With MACE-MPA-0 (machine-learned potential), we obtain for Fe2HfSi2 (Pbcm) a unit cell volume of 255.4 Å³, a number of atoms in the cell of 20 and a volume per atom of 12.77 Å³. Calculations on Ta3Ru (Fm-3m) with r2SCAN yield a unit cell volume (Z = 4) of 265.8 Å³. With r2SCAN, we obtain for ScMgSi (Pnma) a unit cell volume of 228.5 Å³ and a number of formula units Z of 4. With r2SCAN, we obtain for AgHf3Ti8S16 (P-3m1) a unit cell volume (28 atoms) of 527.2 Å³. With PET-OMat-S (machine-learned potential), we obtain for WMoGeSi3 (Amm2) a unit cell volume (12 atoms) of 168.5 Å³. With LDA, we obtain for hcp nickel a unit cell volume of 20.21 Å³, a number of atoms in the cell of 2 and a volume per atom of 10.11 Å³. With PET-MAD-S 1.6 (machine-learned potential), we obtain for SrVAsO6 (P312) a unit cell volume of 113.6 Å³ and a number of atoms in the cell of 9. Calculations on Pt2Pd2GeSi3 (Pm) with PBEsol yield a unit cell volume (8 atoms) of 120.2 Å³ and a volume per atom of 15.02 Å³.